compound & symmetry & method & remark & result \\
\hline
TaW₂MoSi₈ (tantalum tungsten molybdenum silicide) & Cmmm & PET-OMat-S (machine-learned potential) & - & shear modulus (Hill average) 152.5 GPa; Young's modulus (Hill average) 365.3 GPa; Poisson's ratio (Hill average) 0.198; longitudinal speed of sound in a polycrystal 6.843 km/s; transverse speed of sound in a polycrystal 4.199 km/s; elastic Debye temperature 573.8 K \\
LaSc₃C₃ (lanthanum scandium carbide) & R3c & HSEsol & - & computed least direct gap 0.96 eV; computed band gap with spin-orbit coupling 0.94 eV; density 4.91 g/cm³; energy above competing phases 175 meV/atom \\
intermetallic Au₄Ga₃ & I4/mmm & r²SCAN & - & states at Fermi level with spin-orbit coupling 0.21 per eV per atom \\
V₃O₇ (trivanadium heptoxide) & I4/mmm & r2SCAN+U & - & magnetisation 0.10 T; spin polarisation at Fermi level 100 % \\
NbO₂I & Pnma & r2SCAN+rVV10 & - & bulk over shear modulus 1.57; longitudinal sound speed 3.95 km/s; transverse sound speed 2.32 km/s; mean sound speed 2.57 km/s; Debye temperature 286 K; minimum lattice thermal conductivity 0.66 W/(m K) \\
LaScMoO₆ (lanthanum scandium molybdenum oxide) & P312 & r²SCAN & signs depend on the cell's orientation & ions' part of the Pockels coefficient (r22) 3.12 pm/V; ions' part of the Pockels coefficient (r41) -1.38 pm/V \\
CsK₄ReO₆ (cesium potassium rhenium oxide) & C2/m & r2SCAN shifted to the HSE06 gap & - & refractive index at long wavelengths 1.93; electronic permittivity 3.73; refractive index at 589 nm 2.01; birefringence at long wavelengths 0.052; birefringence at 589 nm 0.066; Abbe number 16 \\
TiAl (001) [P4/mmm]/MoS₂ (0001) [P6₃/mmc], fit 2 & - & r2SCAN+rVV10 with HSE06 band edges & this method failed a lab check: a barrier's change between two metals on one substrate & electron barrier 0.772 eV; hole barrier 0.674 eV \\